| Formula | Symmetry | Theory | Remark | Result |
|---|---|---|---|---|
| ordered Hg₀.₅Zn₀.₅Te | I4̄2d, #122 | r2SCAN + SOC | The undoped crystal's own electrons and holes change the coefficient by 10 μV/K or more up to 10¹⁸ per cm³ at 600 K and up to 10¹⁹ at 900 K, and the second set's often at heavier doping and lower temperature too. Those values, of which some even have their sign reversed, hang on the gap, and on giving electrons and holes the same relaxation time. r2SCAN usually makes a gap too narrow. HSE06 gives these bands a gap of 0.79 eV | ni at 300 K 1.3e+15 cm^-3; ni at 600 K 1.5e+17 cm^-3; ni at 900 K 1e+18 cm^-3 |
| Li2CeP2 | P-3m1 | r2SCAN + SOC | The undoped crystal's own electrons and holes change the coefficient by 10 μV/K or more up to 10¹⁸ per cm³ at 600 K and up to 10¹⁹ at 900 K, and the second set's often at heavier doping and lower temperature too. Those values hang on the gap, and on giving electrons and holes the same relaxation time. r2SCAN usually makes a gap too narrow. HSE06 gives these bands a gap of 1.36 eV | ni at 600 K 8.9e+17 cm^-3; ni at 900 K 2.4e+19 cm^-3 |
| MoSeS | P6̄m2, #187 | r2SCAN + SOC | The undoped crystal's own electrons and holes change the coefficient by 10 μV/K or more up to 10¹⁸ per cm³ at 600 K and up to 10¹⁹ at 900 K, and the second set's often at heavier doping and lower temperature too. Those values hang on the gap, and on giving electrons and holes the same relaxation time. r2SCAN usually makes a gap too narrow. HSE06 gives these bands a gap of 0.97 eV | ni at 600 K 2e+17 cm^-3; ni at 900 K 3.1e+18 cm^-3 |
| BaCaMgP₂ | Cmc2₁, #36 | r2SCAN + SOC | The undoped crystal's own electrons and holes change the coefficient by 10 μV/K or more up to 10¹⁸ per cm³ at 900 K, and the second set's often at heavier doping and lower temperature too. Those values hang on the gap, and on giving electrons and holes the same relaxation time. r2SCAN usually makes a gap too narrow. HSE06 gives these bands a gap of 1.38 eV | ni at 600 K 1.2e+15 cm^-3; ni at 900 K 8e+16 cm^-3 |
| CdC₁₀N₂H₈I₂ | Cmmm, #65 | r2SCAN + SOC | - | ni at 900 K 6.5e+15 cm^-3 |
| YAg₂SbS₄ | P2/m, #10 | r2SCAN + SOC | The undoped crystal's own electrons and holes change the coefficient by 10 μV/K or more up to 10¹⁸ per cm³ at 600 K and up to 10¹⁹ at 900 K, and the second set's often at heavier doping and lower temperature too. Those values hang on the gap, and on giving electrons and holes the same relaxation time. r2SCAN usually makes a gap too narrow. HSE06 gives these bands a gap of 0.79 eV | ni at 300 K 7.1e+14 cm^-3; ni at 600 K 2.6e+17 cm^-3; ni at 900 K 3e+18 cm^-3 |
| SrP₃ | C2/m, #12 | HSE06 + SOC | - | ni at 600 K 7.1e+15 cm^-3; ni at 900 K 3.2e+17 cm^-3 |
| Ba₃In₂O₅Se | P4/mmm, #123 | HSE06 + SOC | - | ni at 900 K 1.4e+16 cm^-3 |